DFT results

ZnFeO2 (P-4m2) (temperature: 300) was studied in r²SCAN+U, where its 4ph share of the scattering rate of heat-carrying phonons (r2SCAN+U, 300 K) equals 30 % and its mean free path at which the normalized cumulative κph reaches 0.5 at 300 K in r²SCAN+U BTE calculations equals 12.2 nm.